Computed values

PBEsol+DMFT run on Ni2SrO6 [#162] finished: electronic specific heat coefficient Cel/T = 25.731 mJ/(mol K²)
PBEsol+DMFT run on Cu2Co8NbTa [#115], periodic 1/1 multilayer finished: electronic specific heat coefficient Cel/T = 85.50 mJ/(mol K²)
PBEsol+DMFT run on La3Ru2Ge3 [C2/m] finished: electronic specific heat coefficient Cel/T = 11.824 mJ/(mol K²)
PBEsol+DMFT run on Nb2HfN [#129] finished: electronic specific heat coefficient Cel/T = 6.992 mJ/(mol K²)
PBEsol+DMFT run on Mo2Ta2CN3 [#25] finished: electronic specific heat coefficient Cel/T = 7.840 mJ/(mol K²)
PBEsol+DMFT run on Co5Fe [#189], (10-10) surface, 3.7 Å thick layer finished: electronic specific heat coefficient Cel/T = 262.26 mJ/(mol K²)
PBEsol+DMFT run on Pt6Rh2CoSc3 [#12], (001) in-plane biaxial strain of -3.6%, no out-of-plane cell relaxation finished: electronic specific heat coefficient Cel/T = 40.08 mJ/(mol K²)
PBEsol+DMFT run on Ni4Si [#87] finished: electronic specific heat coefficient Cel/T = 14.225 mJ/(mol K²)
PBEsol+DMFT run on Cu7Rh [#225] finished: electronic specific heat coefficient Cel/T = 10.272 mJ/(mol K²)
PBEsol+DMFT run on Pd2AuBi4 [R-3m], at 3 GPa finished: electronic specific heat coefficient Cel/T = 6.083 mJ/(mol K²)
PBEsol+DMFT run on Au2Cu2Ni5 [#71], biaxially strained by +1% in the (001) plane finished: electronic specific heat coefficient Cel/T = 77.067 mJ/(mol K²)
PBEsol+DMFT run on MnTiSc2Si2 [#115], (001) surface, 14.1 Å thick layer finished: electronic specific heat coefficient Cel/T = 29.928 mJ/(mol K²)